Calculated properties

formula; symmetry; case; functional; remark; unpaired electrons outside 4f shells (charge +1); unpaired electrons outside 4f shells (charge 0)
AlGaSrS4; P4/nbm; Ho on the Sr site (HoSr); r2SCAN with HSE06 band edges; further charges may be stable; 0.00; 1